Crystal; Space group; Functional; Remark; Bulk-to-shear modulus ratio; Speed of sound (longitudinal) [km/s]; Transverse sound velocity [km/s]; Average elastic wave velocity v_m [km/s]; Debye characteristic temperature [K]; Minimum phonon thermal conductivity [W/mK]
monoclinic K2Ce(NO3)6; No. 14; r2SCAN; -; 2.27; 3.44; 1.81; 2.03; 257; 0.71
ZrFe4Cu; F-43m; r2SCAN; metallic, and in good metals electrons carry most of the heat; 1.94; 5.65; 3.12; 3.48; 434; 1.2
tetragonal Ba2Cu6As5; No. 139; r2SCAN; metallic, and in good metals electrons carry most of the heat; 2.39; 3.99; 2.07; 2.31; 256; 0.62
Zr2PtAu3; P4mm; r2SCAN; metallic, and in good metals electrons carry most of the heat; 2.78; 4.18; 2.06; 2.31; 261; 0.66